Calculated properties

| crystal | symmetry | functional | remark | net magnetic moment [μB per formula unit] |
|---|---|---|---|---|
| orthorhombic CaCo₂O₄ | Pmmn | r²SCAN+U | - | 0.00 |
| tetragonal K₅AgI₄ | I4/mmm | r²SCAN+rVV10 | - | 0.00 |
| trigonal AcAlIO₆ | P312 | r2SCAN | - | 0.96 |
| Ca2LaGa | I4/mmm | r2SCAN | - | 0.00 |
| tetragonal Cu₂MoSe₄ | I4̄2m | optB86b-vdW | - | 0.00 |
| orthorhombic TlCu₂Br₃ | Cmcm | HSEsol | - | 0.00 |
| monoclinic Li₂UBr₆ | C2/m | HSE06 | - | 2.00 |
| Th2Te5 | C2/m | r²SCAN+D4 | - | 0.00 |
| triclinic PmP₂O₆Br | P1̄ | r²SCAN+rVV10 | 4f moments left out | 0.00 |
| orthorhombic Bi₂MoO₆ | Cmce | r2SCAN | - | 0.00 |
| Cs2HgSn | Cmcm | r²SCAN+rVV10 | - | 0.00 |
| cubic TiTe₂ (titanium ditelluride) | Pa3̄ | PBEsol | - | 0.20 |